| Compound | Symmetry | Method | Energy above the hull (EAH) [meV atom⁻¹] | E_coh [eV per atom] | Calculated density [g/cm3] |
|---|---|---|---|---|---|
| monoclinic CsNa2Cl3·2H2O | C2/c, no. 15 | r2SCAN | 0.0 | 3.41 | 2.55 |
| BaAgZrF7 | Pnma | r2SCAN | 2 | 5.25 | 5.30 |